| formula | space group | theory | result |
|---|---|---|---|
| ZrSb | P6$_{3}$/mmc | r²SCAN+rVV10 | interband ε2 (3 eV) 13; interband ε2 (5 eV) 9.7 |
| CaGa$_{2}$Br$_{8}$ | C2/m | r²SCAN+rVV10 | electron mass (at 3° from the normal to the bc plane) 0.39 m_e; electron mass (along b) 0.56 m_e; electron mass (at 3° from c) 0.75 m_e |